First-principles data

Ba2NdRuO6 (C2/m) by r²SCAN => largest spin moment within a sphere without 4f moments 1.60 μB
RbVO2(HPO4) (Pbca) by r²SCAN => field gradient Vzz (P) -3.40 ×10²¹ V/m², field gradient's asymmetry (P) 0.17
half-Heusler MgPtSb (F-43m) by GGA-PBEsol => volume 20.6 Å³ per atom
Tl2Ca4O6(CO3) (Imm2) by r²SCAN shifted to the HSE06 gap => theoretical onset above band gap 1.30 eV, onset of direct absorption at 10 per μm 4.13 eV, direct absorption at 589 nm 0.00 per μm, efficiency of an ideal solar cell 0.5 μm thick by direct absorption 0.1 %
zircon GdVO4 by r²SCAN+rVV10 => cohesive energy 6.73 eV per atom
NiCuAl2 (P3m1) by r²SCAN => resistivity at 300 K 7.5 μΩ cm
InGaO2 (R-3m), mobile electrons by r²SCAN + SOC (remark: The undoped crystal's own electrons and holes change the coefficient by 10 μV/K or more up to 10²⁰ per cm³ at 300 K, up to 10²⁰ at 600 K and up to 10²⁰ at 900 K, and the second set's often at heavier doping and lower temperature too. Those values, of which some even have their sign reversed, hang on the overlap, and on giving electrons and holes the same relaxation time. r2SCAN can close a real gap. HSE06 gives these bands a gap of 0.05 eV) => Seebeck coefficient at 900 K (doping 1e+18 per cm³) 34 μV/K, Seebeck coefficient at 900 K (doping 1e+19 per cm³) 30 μV/K, Seebeck coefficient at 900 K (doping 1e+20 per cm³) -22 μV/K, Seebeck coefficient at 900 K (doping 1e+21 per cm³) -107 μV/K
Ba8As5Te (I-4) by r²SCAN+rVV10 => states at Fermi level with spin-orbit coupling 0.68 per eV per atom